Computed values

Formula, Space group, Theory, Heat capacity at constant pressure at 300 K by a learned potential [J/(mol K)]
LiCu3Zn2, "P-3m1, #164", "PET-OMAD, quasi-harmonic to first order, at constant pressure, on a structure that the potential relaxed and DFT didn't", 143.4
LiSiBO4, "I-4, #82", "PET-MAD, quasi-harmonic to first order, at constant pressure, on a structure that the potential relaxed and DFT didn't", 102.9
BaZr(BO3)2, "R-3, #148", "PET-OMAD, quasi-harmonic to first order, at constant pressure (on a structure that the potential relaxed and DFT didn't)", 170
Cu4HgP2, "P42/mnm, #136", "a learned potential, quasi-harmonic to first order, at constant pressure, on a structure that the potential relaxed and DFT didn't", 168.0
LiMgGa4, "P-6m2, #187", "PET-OMAD, quasi-harmonic to first order, at constant pressure (on a structure that the potential relaxed and DFT didn't)", 148.8
LuVC2, "P63/mmc, #194", "a learned potential, quasi-harmonic to first order, at constant pressure, on a structure that the potential relaxed and DFT didn't", 73.6
ZrGe, "Cmcm, #63", "a learned potential, quasi-harmonic to first order, at constant pressure, on a structure that the potential relaxed and DFT didn't", 47.2
Dy3Pt4Ga4, "Immm, #71", "a learned potential, quasi-harmonic to first order, at constant pressure, on a structure that the potential relaxed and DFT didn't", 271
Li4MoO5, "P-1, #2", "a learned potential, quasi-harmonic to first order, at constant pressure, on a structure that the potential relaxed and DFT didn't", 192